Computed values

We ran r²SCAN on La3Ni7Rh2 [R-3m] and found that its cell volume V (hexagonal axes) is 566.3 Å³, its number of formula units Z is 3 and its volume per atom is 15.73 Å³. When AgTaO3 [R3c] is calculated with GGA-PBE, the cell volume V (hexagonal axes, Z = 6) is 374.1 Å³. We ran GGA-PBE on corundum-type Ti2O3 [R-3c] and found that its cell volume V (hexagonal axes) is 316.5 Å³ and its number of atoms in the cell is 30. When monoclinic ordered Pt₂Ge₀.₂Si₀.₈ [C2/m, #12] is calculated with GGA-PBEsol, the cell volume V is 465.5 Å³ and the number of atoms in the cell is 30.